First-principles data

- LaCoRhSi2 (I-4m2): DFT (r2SCAN) elastic constant (C11) 217 GPa, elastic constant (C12) 63.9 GPa, elastic constant (C13) 86.6 GPa, elastic constant (C33) 152 GPa, elastic constant (C44) 92.4 GPa, elastic constant (C66) 59.2 GPa